Simulation summary

CrHf2Pd (Fm-3m, No. 225) / PBEsol+DMFT / electronic heat capacity coefficient γ 11.988 mJ/(mol K²)
ordered W0.25Mo0.75SSe0.5Te0.5 (P3m1, No. 156), P3m1-ordered, unlike-pair fraction 8% / PBEsol+DMFT / electronic heat capacity coefficient γ 0.279 mJ/(mol K²)
Lu3Ni2O6 (I4/mmm, No. 139) / PBEsol+DMFT / electronic heat capacity coefficient γ 18.72 mJ/(mol K²)
Ti3W2Zn, (110)-oriented slab, ≈9 Å thick, Ti → Zr substitution at the outermost Ti sites / PBEsol+DMFT / electronic heat capacity coefficient γ 14.712 mJ/(mol K²)
Ti2Zr2O (P4/mmm, No. 123), fixed Hf2Zr2O cell / PBEsol+DMFT / electronic heat capacity coefficient γ 13.755 mJ/(mol K²)
W3VN4 (P3m1, No. 156) / PBEsol+DMFT / electronic heat capacity coefficient γ 18.248 mJ/(mol K²)
TiFe2Al (P4/mmm, No. 123) / PBEsol+DMFT / electronic heat capacity coefficient γ 16.444 mJ/(mol K²)
TiZnGa (P63/mmc), (11-20) surface, 4.2 Å film / PBEsol+DMFT / electronic heat capacity coefficient γ 13.848 mJ/(mol K²)
TaW2Mo (P4mm, No. 99), (110) slab, d_slab = 4.5 Å / PBEsol+DMFT / electronic heat capacity coefficient γ 12.460 mJ/(mol K²)
TaMoPt2 (Cmmm, No. 65) / PBEsol+DMFT / electronic heat capacity coefficient γ 7.976 mJ/(mol K²)
TiPSe (Immm, No. 71) / PBEsol+DMFT / electronic heat capacity coefficient γ 1.065 mJ/(mol K²)
Co4CP (Fddd) / PBEsol+DMFT / electronic heat capacity coefficient γ 13.890 mJ/(mol K²)
TaTiW2 (Fm-3m, No. 225) / PBEsol+DMFT / electronic heat capacity coefficient γ 11.424 mJ/(mol K²)
Pd2Au2Sn (I4/mmm, No. 139), fixed Pd2Au2Al cell / PBEsol+DMFT / electronic heat capacity coefficient γ 4.140 mJ/(mol K²)
Hf2Nb2Se3STe4 (P1) / PBEsol+DMFT / electronic heat capacity coefficient γ 17.74 mJ/(mol K²)
HfZrFe7 (C2/m, No. 12), 2/2 superlattice / PBEsol+DMFT / electronic heat capacity coefficient γ 132.84 mJ/(mol K²)
NbIr (Pnma, No. 62) / PBEsol+DMFT / electronic heat capacity coefficient γ 3.132 mJ/(mol K²)
Co3Al4 (I4/mmm, No. 139) / PBEsol+DMFT / electronic heat capacity coefficient γ 60.179 mJ/(mol K²)
Z-phase TaCrN (P4/nmm), +1.5% biaxial strain in the (001) plane / PBEsol+DMFT / electronic heat capacity coefficient γ 2.988 mJ/(mol K²)
VPt3 (Pm-3m), (311) surface, 3.5 Å film / PBEsol+DMFT / electronic heat capacity coefficient γ 34.112 mJ/(mol K²)
Sc6Mn3Al2GaC3 (C2/m) / PBEsol+DMFT / electronic heat capacity coefficient γ 17.13 mJ/(mol K²)
RhAgTe4 (P2/m) / PBEsol+DMFT / electronic heat capacity coefficient γ 4.992 mJ/(mol K²)
NbWS2Se2 (P-3m1, No. 164) / PBEsol+DMFT / electronic heat capacity coefficient γ 7.326 mJ/(mol K²)
Mn2C (I4/mcm, No. 140), fixed Mn2B cell / PBEsol+DMFT / electronic heat capacity coefficient γ 18.801 mJ/(mol K²)
TiVB4 (P6/mmm, No. 191) / PBEsol+DMFT / electronic heat capacity coefficient γ 5.298 mJ/(mol K²)
CoPdSi (P4/nmm, No. 129) / PBEsol+DMFT / electronic heat capacity coefficient γ 7.152 mJ/(mol K²)
ordered Mo0.25W0.75 (P2/m, No. 10) / PBEsol+DMFT / electronic heat capacity coefficient γ 1.122 mJ/(mol K²)
Cr2FeGaN (P4/mmm, No. 123) / PBEsol+DMFT / electronic heat capacity coefficient γ 36.480 mJ/(mol K²)
Ti2AuAgAl2 (P-6m2, No. 187) / PBEsol+DMFT / electronic heat capacity coefficient γ 17.424 mJ/(mol K²)
Pt2Pd3 (I4/mmm, No. 139), (110) plane strained biaxially by +1% / PBEsol+DMFT / electronic heat capacity coefficient γ 22.675 mJ/(mol K²)
NiAgIn (Imma, No. 74) / PBEsol+DMFT / electronic heat capacity coefficient γ 3.543 mJ/(mol K²)
Zn3CoN (P4/mmm) / PBEsol+DMFT / electronic heat capacity coefficient γ 8.985 mJ/(mol K²)